First-principles data

| Formula | Space group | Method | Result |
|---|---|---|---|
| Ge₄SPoTe₂ | Fmm2 | DFT (r2SCAN) | cell volume V 871.0 Å³; number of atoms in the cell 32; volume per atom 27.22 Å³ |
| Cd₂SeS | I4̄2d | hybrid DFT (HSE06) | unit-cell volume 434.1 Å³; number of formula units Z 4; volume per atom 27.13 Å³ |
| Pb₃HgS₃Te | Pmm2 | DFT (PBEsol) | volume of the conventional unit cell (8 atoms) 216.8 Å³ |
| Pb₃O₂Br₂ | C2/m | DFT (PBEsol) | volume of the unit cell 351.5 Å³; number of formula units Z 2 |
| Sr₄BiAs | Cmcm | DFT (PBEsol) | unit cell volume 835.2 Å³; number of formula units Z 4 |
| VSe₂ | R3̄m | r²SCAN+D3(BJ)-ATM | cell volume V (hexagonal axes, 9 atoms) 189.0 Å³ |
| LaLuAl₂O₆ | R3 | DFT (r2SCAN) | unit cell volume (hexagonal axes) 315.9 Å³; number of atoms in the cell 30; volume per atom 10.53 Å³ |
| Ti₂Si₃Ge | C2 | PET-OMat-S (machine-learned potential) | unit-cell volume 175.8 Å³; number of formula units Z 2 |